DFT results

SG4 gives ZrNb$_3$Pd$_4$Ga$_4$ in Cm a density of electronic states g(E) within roughly 0.4 eV on either side of the Fermi level of 0.450 states/eV per atom.
r2SCAN+rVV10 predicts that La6NiOs2Br3 in C2/m has an unscreened Drude plasma frequency ħω_p of 2.48 eV, a lowest bare plasma energy over all polarisations of 0.79 eV, a position of the lowest plasmon resonance of 10.78 eV, an α$_s$ (opaque sample) of 59 %, a visible transmittance T$_{vis}$ at a film thickness of 10 nm of 38 % and a width of the hyperbolic frequency range of 0.03 eV.
r²SCAN predicts that LaMg$_9$Zn$_3$ in C2/m has an average Bader volume of La of 28.5 Å3, an average Bader volume of Mg of 11.6 Å3 and an average Bader volume of Zn of 45.5 Å3.
r²SCAN gives La$_5$CoIrAu$_2$ in Cmc2$_1$ a plasma energy of 1.93 eV, a Fermi velocity v$_F$ (rms) of 2.29 ×10⁵ m/s, a ρ·λ of 32.5 ×10⁻¹⁶ Ω m², a smallest intraband plasma frequency of 1.29 eV, a maximum plasma frequency of 2.44 eV and an electrical resistivity times electron mean free path (ρ·λ) for transport along the best axis of 20.7 ×10⁻¹⁶ Ω m².